Formula & Symmetry & Functional & net magnetic moment μ [μ_B/atom] \\
\hline
TcTlO$_{4}$ & No. 88 & r2SCAN+rVV10 & 0.00 \\
RuSi$_{2}$BP$_{5}$ & No. 1 & PBE & 0.00 \\